Simulation summary

Within r2SCAN+rVV10, Bi2NbO5 [#14] is found to have a unit-cell volume of 939.5 Å³, a number of atoms in the cell of 64 and a volume per atom of 14.68 Å³.

Within r2SCAN+U, KV2O4 [#71] is found to have a unit cell volume of 170.7 Å³, a number of atoms in the cell of 14 and a volume per atom of 12.19 Å³.

Within r2SCAN+D3(BJ), Al4AsPSb2 [#111] is found to have a conventional cell volume of 200.1 Å³ and a number of formula units Z of 1.

Within MACE-MPA-0 (machine-learned potential), NaLiMgCoF6 [R3] is found to have a cell volume (hexagonal axes) of 349.6 Å³ and a number of atoms in the cell of 30.

Within LDA, Y2O3 [#167] is found to have a cell volume V (hexagonal axes) of 414.7 Å³ and a number of atoms in the cell of 30.

CsSbO3 [#12] was studied in PBE0, where its unit cell volume equals 711.6 Å³ and its number of formula units Z equals 8.

Within MACE-MPA-0 (machine-learned potential), NdLa [#166] is found to have a cell volume V (hexagonal axes) of 217.4 Å³ and a number of atoms in the cell of 6.

Within r²SCAN, RaCuSF [P4/nmm] is found to have a volume of the conventional unit cell of 161.9 Å³ and a number of atoms in the cell of 8.

Hf3Zr2NbN6 [P3m1] was studied in HISS, where its cell volume V (Z = 1) equals 136.8 Å³ and its volume per atom equals 11.40 Å³.

Within PBEsol, Pd3PtAs8 [#148] is found to have a unit-cell volume (hexagonal axes) of 643.3 Å³ and a number of atoms in the cell of 36.

CsInCl2 [R-3m] was studied in PET-MAD-S 1.6 (machine-learned potential), where its unit cell volume (hexagonal axes, Z = 3) equals 446.0 Å³ and its volume per atom equals 37.16 Å³.

Ac2S2Te [#164] was studied in PBEsol, where its cell volume V equals 160.3 Å³, its number of formula units Z equals 1 and its volume per atom equals 32.07 Å³.

CdGePBi [#24] was studied in PBEsol, where its volume of the conventional unit cell equals 437.2 Å³, its number of formula units Z equals 4 and its volume per atom equals 27.33 Å³.

Within r²SCAN, LiNd2HO3 [Immm] is found to have a unit-cell volume of 162.8 Å³ and a number of formula units Z of 2.

Nb2CoRuAl [#15] was studied in r²SCAN, where its unit cell volume (Z = 4) equals 306.5 Å³ and its volume per atom equals 15.33 Å³.

Within r²SCAN, Ta13W3 [#38] is found to have a cell volume of 561.6 Å³ and a number of atoms in the cell of 32.